MgMn2P2O8 [P-1]
functional: Boltzmann equation in the hybrid HSE06
relative coherence contribution to the lattice thermal conductivity at 300 K (HSE06): 9.53 %
average frequency-normalised phonon broadening at 300 K at the HSE06 level: 3.1 %